{"formula": "Ti6Co2Rh", "sg": "Immm", "xc": "DFT-r2SCAN", "cell volume (Z = 4) [Å³]": 542.9}
{"formula": "Y4ZrN5", "sg": "I4/m", "xc": "DFT-r2SCAN", "volume of the conventional unit cell [Å³]": 279.8, "number of formula units Z": 2}